First-principles data

Within SOGGA, tetragonal LaFe2In2B [P4/mmm] is found to have a unit-cell volume (Z = 1) of 99.34 Å³ and a volume per atom of 16.56 Å³.
hexagonal In3Y3RhCuZn [P-62c] was studied in DFT-PBEsol, where its unit-cell volume (18 atoms) equals 372.9 Å³.
Li2TaNbO6 [P4/m] was studied in MACE-MPA-0 (machine-learned potential), where its unit-cell volume (10 atoms) equals 117.2 Å³ and its volume per atom equals 11.72 Å³.
Within SevenNet-0+D3(BJ) (machine-learned potential), rhombohedral ordered AlP0.5As0.5 [R3m] is found to have a unit-cell volume (hexagonal axes, 12 atoms) of 257.7 Å³ and a volume per atom of 21.48 Å³.
NaCl-type SnSb was studied in DFT-r2SCAN, where its unit-cell volume (8 atoms) equals 231.1 Å³ and its volume per atom equals 28.89 Å³.
Within DFT-PBEsol, hexagonal La2Mn2I [P-6m2] is found to have a unit-cell volume (5 atoms) of 122.2 Å³.
trigonal CdHfCl6 [P-31c] was studied in r2SCAN+rVV10, where its unit-cell volume (Z = 2) equals 423.7 Å³.
Pb2SiSe4 [P2/c] was studied in DFT-r2SCAN, where its unit-cell volume equals 454.7 Å³, its number of atoms in the cell equals 14 and its volume per atom equals 32.48 Å³.
Within PET-OMAD-S (machine-learned potential), orthorhombic InAlAsSb [Pmm2] is found to have a unit-cell volume of 113.8 Å³ and a number of formula units Z of 1.
Within DFT (LDA), NbNi2In [P4/mmm] is found to have a unit-cell volume (4 atoms) of 57.21 Å³.
Within DFT-HSE06, triclinic Sr7Pd8AuF48 [P-1] is found to have a unit-cell volume of 1054 Å³ and a number of atoms in the cell of 64.
orthorhombic PtCu [Cmmm] was studied in DFT-r2SCAN, where its unit-cell volume (16 atoms) equals 216.6 Å³.
cubic RuCu2Al [Fm-3m] was studied in WC, where its unit-cell volume equals 202.7 Å³ and its number of atoms in the cell equals 16.
chalcopyrite AgGaSe2 [I-42d] was studied in DFT-r2SCAN, where its unit-cell volume equals 397.7 Å³, its number of formula units Z equals 4 and its volume per atom equals 24.86 Å³.
orthorhombic WO3 [Aem2] was studied in DFT-HSE06, where its unit-cell volume (80 atoms) equals 1149 Å³ and its volume per atom equals 14.36 Å³.
Within r2SCAN+rVV10, MnGa2Se4 [I-4] is found to have a unit-cell volume of 344.8 Å³, a number of atoms in the cell of 14 and a volume per atom of 24.63 Å³.
tetragonal Gd2WO6 [I-42m] was studied in DFT-PBEsol, where its unit-cell volume (18 atoms) equals 263.1 Å³.
monoclinic La6AgAuO12 [C2/m] was studied in DFT-PBEsol, where its unit-cell volume equals 603.6 Å³, its number of atoms in the cell equals 40 and its volume per atom equals 15.09 Å³.
monoclinic SrZrSi2O7 [C2] was studied in r2SCAN+D3(BJ), where its unit-cell volume (22 atoms) equals 281.7 Å³.
rhombohedral TaIr3O8 [R-3] was studied in MACE-MPA-0 (machine-learned potential), where its unit-cell volume (hexagonal axes, 36 atoms) equals 374.5 Å³.
orthorhombic Rb2MnSe2 [Ibam] was studied in DFT-PBEsol, where its unit-cell volume equals 633.1 Å³ and its number of atoms in the cell equals 20.
Within r2SCAN+rVV10, rhombohedral AgI2 [R-3m] is found to have a unit-cell volume (hexagonal axes, Z = 6) of 715.0 Å³.
Within PET-MAD-S 1.6 (machine-learned potential), Cu2SnS3 [Cc] is found to have a unit-cell volume of 479.6 Å³, a number of formula units Z of 4 and a volume per atom of 19.98 Å³.
Within DFT-r2SCAN, orthorhombic Ga5PAs4 [Imm2] is found to have a unit-cell volume of 444.3 Å³, a number of formula units Z of 2 and a volume per atom of 22.22 Å³.
trigonal Ca2OCl2 [P-3m1] was studied in PBEsol+D3, where its unit-cell volume (5 atoms) equals 99.33 Å³.
tetragonal Mn8Ga [I4/mmm] was studied in DFT-PBEsol, where its unit-cell volume (Z = 2) equals 193.4 Å³.
Within DFT-r2SCAN, trigonal SrCa2Se3 [P-3m1] is found to have a unit-cell volume (Z = 1) of 166.0 Å³.
cubic AmFe2 [Fd-3m] was studied in DFT-r2SCAN, where its unit-cell volume (24 atoms) equals 395.8 Å³ and its volume per atom equals 16.49 Å³.
Within r2SCAN+rVV10, tetragonal LaCdSbO [P4/nmm] is found to have a unit-cell volume of 181.8 Å³ and a number of atoms in the cell of 8.
tetragonal CaIr2P2 [I4/mmm] was studied in DFT-r2SCAN, where its unit-cell volume equals 156.2 Å³ and its number of formula units Z equals 2.
hexagonal Sc2OS [P63/mmc] was studied in DFT-PBE, where its unit-cell volume equals 114.5 Å³ and its number of atoms in the cell equals 8.
rhombohedral ZnMn2WO6 [R3] was studied in r2SCAN+U+rVV10, where its unit-cell volume (hexagonal axes, Z = 3) equals 336.0 Å³.